Q: What does r2SCAN give for melt-quenched amorphous Ni36Fe33Si17B14 (remark: a learned potential made the glass)?
A: The material density is 7.24 g/cc.

Q: What does r2SCAN+DMFT at 600 K with a fixed double counting, paramagnetic give for hexagonal Nb3Mn3ZnSi2 (niobium manganese zinc silicide) in P-62c, hexagonal?
A: The DMFT bandgap Eg in the PM phase is 0.0 eV and the largest equal-time local moment along one axis in DMFT is 2.19 μ_B.